We ran DFT (r2SCAN) on monoclinic Cs2ZrGe2O7 (space group C2/c) and found that its mean Bader atomic volume of cesium is 31.0 Å3, its mean Bader atomic volume of zirconium is 10.2 Å3, its mean Bader atomic volume of germanium is 7.8 Å3 and its mean Bader atomic volume of oxygen is 15.7 Å3.

We ran DFT (r2SCAN) on Ta2Rh3Zn (space group P-3m1) and found that its imaginary dielectric function ε2 (interband only) at 3 eV is 18 and its imaginary dielectric function ε2 (interband only) at 5 eV is 13.

When orthorhombic ZnInSnS4 (space group Imma) is calculated with DFT (r2SCAN), the zinc 3d density of states at the Fermi energy per eV per zinc atom is 0.007, the indium 5s density of states at the Fermi energy per eV per indium atom is 0.020, the indium 5p density of states at the Fermi energy per eV per indium atom is 0.010, the tin 5s density of states at the Fermi energy per eV per tin atom is 0.67, the tin 5p density of states at the Fermi energy per eV per tin atom is 0.018 and the sulfur 3p density of states at the Fermi energy per eV per sulfur atom is 0.27.

When the Si_Ga–O_i center in monoclinic Ga2O3 is calculated with DFT (r2SCAN), the metastable (1+/0) CTL above the VBM is 2.19 eV and the metastable (0/1−) CTL above the VBM is 1.62 eV.